- titanium tungsten carbide TiWC in P3m1: PBEsol bulk modulus B 257 GPa
- potassium sodium bismuth chloride KNa2BiCl6 in R3: HSEsol average volume per atom 28 Å3/atom
- cubic strontium fluoride, -2.4% biaxial strain in the (001) plane, other dimensions held: PBEsol lowest Γ-point phonon frequency excluding acoustic modes (imaginary reported as negative) 243.8 cm-1
- strontium bismuth iron oxide Sr2Bi3Fe3O12 in P1: r2SCAN computed smallest valence-to-conduction band separation at the same k-point 0.87 eV